At the r2SCAN level, Mn₅Si₃ (I4/mcm) shows a volume of the unit cell (Z = 4) of 411.2 Å³.
At the LDA level, fluorite-type nickel disilicide shows a volume of the conventional unit cell of 153.7 Å³, a number of atoms in the cell of 12 and a volume per atom of 12.81 Å³.
According to r2SCAN, SnInCu₈Y₂ (P-4m2) has a volume of the unit cell of 186.2 Å³ and a number of atoms in the cell of 12.
At the AM05 level, CrBaSe₃ (Pm-3m) (remark: not the ground state) shows a volume of the conventional unit cell of 119.9 Å³, a number of atoms in the cell of 5 and a volume per atom of 23.98 Å³.
According to PBEsol, Lu (Fm-3m) has a conventional cell volume (4 atoms) of 110.2 Å³.
According to r2SCAN, TaHfRb₂ON₃ (Pbca) has a unit cell volume (Z = 8) of 1274 Å³ and a volume per atom of 19.91 Å³.
At the r2SCAN level, Ga7B3 (R-3) shows a cell volume (hexagonal axes) of 3910 Å³ and a number of formula units Z of 24.
At the HSE06+D3(BJ) level, C₁₂Cl₈N₄S₂ (C2/m) shows a unit cell volume of 882.8 Å³ and a number of formula units Z of 2.
According to PBEsol, C15 Cr₂Ti has a volume of the conventional unit cell (Z = 8) of 311.5 Å³ and a volume per atom of 12.98 Å³.
At the OFR2 level, CuRh₂Ta (Pmmm) shows a unit cell volume of 56.57 Å³, a number of atoms in the cell of 4 and a volume per atom of 14.14 Å³.
At the PBEsol level, Re₄NdSi₂ (Cmmm) shows a cell volume V (14 atoms) of 233.8 Å³.
According to HSE06, BaSiS₃ (C2/m) has a cell volume V (20 atoms) of 511.9 Å³.
At the r2SCAN level, gamma′-AlPt₃ shows a volume of the conventional unit cell of 58.84 Å³ and a number of atoms in the cell of 4.
At the SevenNet-0 (machine-learned potential) level, Ni₃PtFe₃Mn (P4mm) shows a unit cell volume of 96.92 Å³ and a number of atoms in the cell of 8.
According to BEEF-vdW, Al₃GaP₂As₂ (C2) has a unit cell volume (32 atoms) of 712.9 Å³.
At the r2SCAN level, PdSi (palladium monosilicide) (P2₁3) shows a volume of the unit cell of 113.6 Å³ and a number of formula units Z of 4.